Simulation summary

## cubic Ca8Pd (space group Fm-3m)
r²SCAN results
width of the clear window above the lowest plasmon: 0.00 eV
width of the hyperbolic range of photon energy: 0.00 eV
chroma C*: 12
lightness L*: 90
redness a*: -3
yellowness b*: 11

## monoclinic Na2NiIrO4 (space group P2/m)
r2SCAN+U results
mean Bader basin volume (Na): 7.5 Å³
mean Bader basin volume (Ni): 9.1 Å³
mean Bader basin volume (Ir): 12.8 Å³
mean Bader basin volume (O): 12.2 Å³

## monoclinic FeCo3Pd2 (space group P2/m)
PBEsol+SOC results
density of states within about 0.2 eV of the Fermi level: 1.036 states/eV per atom
largest spin moment on one atom: 2.673 μB
largest orbital moment on one atom, in size: 0.085 μB

## glassy Si–N (42.9 at.% Si and 57.1 at.% N), Tl incorporated on the Si site (Tl_Si)
HSE results
remark: this method missed its lab check in oxides; a learned potential made the glass; only 3 of 6 sites gave a value; often inside a band
standard deviation over sites of the vertical level above valence band (charge -1 to -2): 0.36 eV